First-principles data

Compound  Symmetry  Functional  Result
As2B2GaSb  Imm2, orthorhombic  GGA-PBEsol  volume of the conventional unit cell 210.2 Å³; number of atoms in the cell 12
zirconium nitride fluoride  P-43m, cubic  GGA-PBEsol  cell volume 140.0 Å³; number of formula units Z 4; volume per atom 11.67 Å³
ZrTe2S  P21/m  rev-vdW-DF2  unit cell volume (Z = 2) 205.3 Å³
BHfIn  P-3m1, trigonal  r2SCAN meta-GGA  volume of the unit cell (Z = 2) 97.74 Å³